DFT results

compound & space group & case & theory & energy of cleavage [J m⁻²] \\
\hline
1T-HfS2 & P-3m1 & sheet, 1 layer & optB88-vdW & 0.36 \\
Nb1 Sb1 Se4 & P2/m, No. 10 & 2D sheet, 3 layers & PBE+D3(BJ) & 0.46 \\
Nb1 S4 W1 & Cm, No. 8 & 2D sheet, 2 layers & r2SCAN+D3(BJ) & 0.50 \\
1T-HfSe2 & P-3m1 & sheet, 2 layers & PBE+D3(BJ) & 0.45 \\